Simulation summary

Sr$_{4}$PdGa$_{3}$ (#25)
functional: r2SCAN
V/N: 30.3 Å3/atom

MnNi$_{10}$ (#12), uniaxial strain ε = +1.2% along [010]
functional: PBEsol
V/N: 10.6 Å3/atom

LaThCN (#129)
functional: r2SCAN
V/N: 18.9 Å3/atom

Pb3FeNb2O9 (P-3m1)
functional: r2SCAN
V/N: 13.1 Å3/atom